First-principles data

* SrSnF6 (R-3, No. 148): r²SCAN unit cell volume (hexagonal axes, Z = 3) 476.2 Å³
* Li4NI (P4/nmm): PBEsol+D3(BJ) conventional cell volume (12 atoms) 222.2 Å³
* Ba2ZrNbO6 (Fm-3m): r²SCAN unit cell volume (40 atoms) 572.4 Å³
* ordered K0.25Rb0.75LiTe (I4mm, No. 107): HSE06 cell volume V (24 atoms) 764.9 Å³